compound, symmetry, functional, lowest zone-center optical phonon frequency (negative if imaginary) [1/cm]
Pb₆Mg₂TeSSe₆, I4mm, SevenNet-0 (machine-learned potential), -89.03
Nb₂VW, Fm3̄m, DFT-PBEsol, 180.5
MgSeO₄, I4̄, HISS, 87.86
InGa₃P₂As₂, R3m, DFT-PBEsol, 41.11